PBEsol+DMFT gives La2MoO5 (space group I4/m) a max. long-lived d moment (PM state) of 0.434 μB and a max. instantaneous d moment of 1.656 μB.
HSEsol predicts that Ba₄PBiO (space group I4mm, #107) (applied [100]–[001] shear of +1.5%) (remark: without LO-TO splitting) has a maximum zone-center phonon frequency (no LO-TO splitting) of 292 cm-1.
r²SCAN and r²SCAN+rVV10 gives copper(I) sulfate (Cu₂SO₄) (space group Fddd, #70) a static relative permittivity of 7.7.
PBEsol gives RbKCo4Te4 (space group C2/m) (spins alternating (110) planes) a theoretical electronic band gap of 0.00 eV.
r2SCAN predicts that Ca₁₂AgZn₆ intermetallic (space group Im3̄, #204) has a bulk elastic modulus of 25 GPa.
a hydrogen-like model (on r²SCAN's band mass) gives H in an interstitial position in ordered Mg₂.₅Zn₀.₅N₂ (space group Pmmn, #59) (remark: a hydrogen-like estimate) a depth of the defect's deepest level from the nearer band edge of 0.02 eV.
r2SCAN predicts that TiNbPd₂ intermetallic (space group P4/mmm, #123) has a bulk elastic modulus of 186 GPa.
PBEsol predicts that a neutral Si vacancy defect in Ti₃SiGe₂ (space group P6₃/mmc, #194) (supercell size: 36 atoms, reference: pure elements) has a defect formation energy of 2.83 eV.
r2SCAN predicts that YMgPt₄Al₂ intermetallic (space group R3̄m, #166) has an Y 4d electron count per atom (filled states) of 1.9, a DOS-weighted average of E − EF over occupied Y 4d states of -2.45 eV, a Pt 5d electron count per atom (filled states) of 9.1, a DOS-weighted average of E − EF over occupied Pt 5d states of -3.61 eV, an Al 3p electron count per atom (filled states) of 2.3 and a DOS-weighted average of E − EF over occupied Al 3p states of -3.92 eV.
r2SCAN gives the titanium vanadium selenide TiV₂Se₄ (space group C2/m, #12) (for T = 600 K) an a-axis lattice thermal conductivity of a single 100 nm grain of 2.0 W/(m K), a phonon thermal conductivity in the b direction inside one 100 nm grain of 2.7 W/(m K) and a κL along c in a single 100 nm grain of 1.7 W/(m K).
r2SCAN gives Ca₁₁(CN₂)₂N₆ (space group P4₂/mnm, #136) (for T = 300 K) a size of cubic forces relative to harmonic forces in per cent for classical thermal motion of 17 and a wave-like tunneling share of κL in percent of 32.
r²SCAN+rVV10 predicts that cubic ScAs(100) on a cubic TbZn(100) substrate has an ideal work of separation of 1.94 J m⁻², a closest atomic contact across the interface of 2.79 Å and a Φ(ScAs) − Φ(TbZn) of 1.19 eV.
r2SCAN predicts that SrCa3S4 (space group Cmmm) (at 300 K) has a lattice thermal conductivity κL in the a direction of 10 W/(m K), a b-axis lattice thermal conductivity of 8.9 W/(m K) and a lattice thermal conductivity along the c axis of 12 W/(m K).
r2SCAN predicts that TaV5Si2 (space group P-4m2) has a cell volume per atom of 13.5 Å³/atom.
r2SCAN predicts that Na₂BeB₂O₅ (space group C2/c, #15) (for T = 600 K) has a κ_lat of 1.8 W/(m K), a κL (isotopically pure) of 1.8 W/(m K), a phonon thermal conductivity κph in grains of size 100 nm of 1.7 W/(m K), a lattice contribution to the thermal diffusivity of 0.52 mm²/s, a volumetric heat capacity at constant volume of 3.36 MJ/(m³ K) and a mode-heat-capacity-weighted average anharmonic linewidth as a percentage of frequency of 7.0.
WC gives CdZnSeTe (space group R3m) a ΔHf of -0.43 eV per atom.